Calculated properties

* Au2LuLi (space group Fm-3m, cubic): DFT (r2SCAN) unit cell volume (16 atoms) 302.2 Å³
* YGe3N5 (space group Pna2_1, orthorhombic): DFT (r2SCAN) unit cell volume (36 atoms) 451.1 Å³
* TiHfLaKO6 (space group F-43m, cubic): PBE+U unit cell volume 526.1 Å³, number of formula units Z 4
* AlPtRuTi (space group I-4m2, tetragonal): DFT (PBEsol) unit cell volume 113.4 Å³, number of atoms in the cell 8
* Sr3CaHg8 (space group Cm): DFT (PBEsol) unit cell volume 638.5 Å³, number of atoms in the cell 24
* Ti2Hf (space group C2/m, monoclinic): DFT (PBE) unit cell volume 229.8 Å³, number of formula units Z 4
* La2NpTaN6 (space group P21/c): DFT (r2SCAN) unit cell volume 277.8 Å³, number of atoms in the cell 20
* Hg2Sn2SeTe3 (space group I4/mmm, tetragonal): DFT (r2SCAN) unit cell volume 462.5 Å³, number of atoms in the cell 16
* TiPd4 (space group I4/m): HSEsol unit cell volume 144.4 Å³, number of formula units Z 2
* LiInO (space group P4/mmm, tetragonal): DFT (PBE) unit cell volume 42.16 Å³, number of formula units Z 1
* SrRuSi2 (space group P21/m): DFT (r2SCAN) unit cell volume 154.1 Å³, number of formula units Z 2
* WTeSe (space group P63mc): rev-vdW-DF2 unit cell volume 137.8 Å³, number of formula units Z 2